| compound | case | method | remark | result | experiment |
|---|---|---|---|---|---|
| sapphire (aluminium oxide) | substitutional Ge impurity at the Al site neighboring an Al vacancy | HSE06 | Ge_Al–v_Al can rearrange into a lower defect; another spin is within 0.1 eV | net spin moment (charge +1) 1 μB; net spin moment (charge 0) 2 μB | - |
| kagome Sn<sub>2</sub>Fe<sub>3</sub> | - | HSEsol | - | spin moment of Fe 2.98 μB | ordered moment = 2.02 μB (rhombohedral, for Fe, 4.2 K) |